Simulation summary

* Sc6Si2BiSe3 in C2/m, #12: r²SCAN 46 component of the elastic stiffness tensor in Voigt notation -8.8 GPa
* ReSeS in F-43m, #216: r2SCAN+rVV10 bulk modulus 102 GPa